{"compound": "WRu2Pt", "space_group": "Fm-3m", "method": "GGA-PBEsol", "lowest zone-centre optic mode frequency (negative when imaginary) [1/cm]": 112.2}